{"formula": "C15H18O3S2", "sg": "Cc", "xc": "r2SCAN+rVV10", "S 3p orbital occupancy per atom": 2.7, "occupied S 3p band centre relative to the VBM [eV]": -4.35}
{"formula": "RbMoO(PO4)Cl", "sg": "P4/nmm", "xc": "r2SCAN+U", "highest phonon frequency ω_max [1/cm]": 1167, "ω_LO,max at Γ [1/cm]": 1167, "first moment of the normalized phonon density of states [1/cm]": 397, "Debye temperature from the first moment of the phonon density of states [K]": 761, "largest gap in the phonon spectrum [1/cm]": 307, "ZPE [meV/atom]": 73.8}
{"formula": "MoGaOF2", "sg": "P4/mmm", "xc": "PBEsol", "remark": "doubtful", "net magnetization [μB per atom]": 0.08}
{"formula": "MoO3", "sg": "Pna2_1", "case": "copper interstitial defect (Cu_i), under the most favorable growth conditions for the defect", "xc": "r2SCAN with HSE06 band edges", "remark": "further charges may be stable", "defect formation energy at the valence band maximum (q = +3) [eV]": -5.25, "defect formation energy at the valence band maximum (q = +2) [eV]": -3.58, "defect formation energy at the valence band maximum (q = +1) [eV]": -1.68}
{"formula": "La6MoO12", "sg": "R-3", "case": "biaxial ε_∥ = +0.75%, (10-10) plane", "xc": "HSEsol", "computed band gap E_g [eV]": 3.71}
{"formula": "Ag6(TeO6)(O2)", "sg": "R-3", "case": "neutral oxygen vacancy defect (VO), O-rich chemical potentials", "xc": "r2SCAN", "defect formation enthalpy ΔH_f [eV]": 0.08}
{"formula": "InHf2(PO4)3", "sg": "R-3c", "xc": "r2SCAN", "computed E_g (direct) [eV]": 4.84, "computed band gap in the presence of spin-orbit coupling [eV]": 4.80}
{"formula": "Fe3OF7", "sg": "Cc", "xc": "r2SCAN+U", "convex hull distance ΔE_hull [meV/atom]": 149, "D_calc [g/cc]": 3.51}
{"formula": "zinc-blende CdTe", "sg": "F-43m", "case": "sodium-vacancy pair (NaCd–VTe)", "xc": "HSE06", "net magnetic moment of the defect with charge +1 [Bohr magnetons]": 0, "net magnetic moment of the defect with charge -1 [Bohr magnetons]": 0}
{"formula": "TiRu3Al2", "sg": "Cmmm", "xc": "optB88-vdW", "electronic density of states near the Fermi level (within about 0.4 eV) [states/eV per atom]": 0.694}
{"formula": "F", "sg": "Fmmm", "case": "4 GPa", "xc": "TASK", "remark": "doubtful", "harmonic mean of the directional hole effective masses [m₀]": 3.115}
{"formula": "Ni7Cu", "sg": "Fm-3m", "case": "in the unit cell of Pd7Cu", "xc": "r2SCAN", "frequency of the lowest Γ-point optical mode (negative values denote imaginary frequencies) [1/cm]": 61.21}
{"formula": "V3WRh6", "sg": "P2_1/m", "xc": "r2SCAN", "volume [Å³ per atom]": 13.8}
{"formula": "Cr3C", "sg": "Immm", "xc": "HSEsol", "frequency of the lowest Γ-point optical mode (negative values denote imaginary frequencies) [1/cm]": 176.3}
{"formula": "LiAlCr4Te8", "sg": "F-43m", "xc": "r2SCAN+rVV10", "ratio of bulk to shear moduli (K/G)": 2.15, "longitudinal elastic wave velocity (v_l) [km s⁻¹]": 3.83, "transverse speed of sound [km s⁻¹]": 2.05, "average sound velocity [km s⁻¹]": 2.29, "Debye temperature T_D [K]": 229, "theoretical minimum κ_L [W m⁻¹ K⁻¹]": 0.50}
{"formula": "PdSeIBr", "sg": "P-1", "xc": "r2SCAN+rVV10", "Br 4p orbital occupancy per atom": 5.2, "occupied Br 4p band centre relative to the VBM [eV]": -2.62}